- titanium antimonide TiSb2 [I4/mcm]: HSE06 with spin–orbit coupling intrinsic σ/τ along the a axis at room temperature 62 ×10¹⁸ per Ω m s, intrinsic σ/τ along the a axis at 600 K 64 ×10¹⁸ per Ω m s, intrinsic σ/τ along the a axis at 900 K 70 ×10¹⁸ per Ω m s, c-axis electrical conductivity per relaxation time σ/τ of the undoped material at room temperature 82 ×10¹⁸ per Ω m s, c-axis electrical conductivity per relaxation time σ/τ of the undoped material at 600 K 82 ×10¹⁸ per Ω m s, c-axis electrical conductivity per relaxation time σ/τ of the undoped material at 900 K 88 ×10¹⁸ per Ω m s
- yttrium silver silicide Y2AgSi [Amm2]: r2SCAN meta-GGA interband ε_2 at 0.5 eV 40, interband ε_2 at 0.75 eV 23, interband ε_2 at 1 eV 23, interband ε_2 at 1.25 eV 26, interband ε_2 at 1.5 eV 15, interband ε_2 at 2 eV 17